Calculated properties

1. PbGe2SiO8 in P3m1: PBEsol lowest optical phonon at the zone centre (negative if imaginary) -175.6 cm⁻¹
2. RbLuTe2 in R-3m: PBEsol calculated smallest direct gap 1.983 eV
3. BaCuSi2O6 in P4/mmm: r²SCAN+rVV10 shear modulus 26.4 GPa, Young's modulus 72.4 GPa
4. SrZnF4 in I41/a: HSE06 calculated band gap 7.50 eV
5. Li2ThF6 in P321: HSE06 calculated band gap 9.30 eV
6. Co6PdPt in P6_3/mmc: r²SCAN density 11.33 g/cm³, energy above competing phases 29 meV/atom, cohesive energy 4.80 eV/atom, states at Fermi level 0.60 per eV per atom
7. TaW3S6Te2 in P-6m2, -1.5% biaxial strain in the (0001) plane: PBE+D3(BJ) strain normal to the (0001) plane 0.409 %
8. UPd2Ga3 in P6/mmm: r²SCAN volume 17.6 Å³/atom
9. Mn4Al5Cr3O16 in P2/m: r²SCAN+U volume 10.2 Å³/atom
10. fluorite-type cobalt disilicide, -1% uniaxial strain along [001]: r²SCAN density of states within about 0.2 eV of the Fermi level 0.320 states/eV per atom, mean Fermi velocity 7.876 10⁵ m/s, Drude plasma energy (mean over directions) 6.561 eV, Drude plasma energy (in the basal plane) 6.588 eV, Drude plasma energy (along c) 6.506 eV, resistivity times mean free path, ρλ (mean over directions) 9.313 10⁻¹⁶ Ω m²; vs experiment: unstrained CoSi2 (Fm-3m): plasma energy 5.8 eV (optical)
11. BaNb6O16 in Amm2: r²SCAN volume 13.2 Å³/atom
12. ordered Mg0.25Zn0.75Se in P-43m: r²SCAN+rVV10 volume 23.3 Å³/atom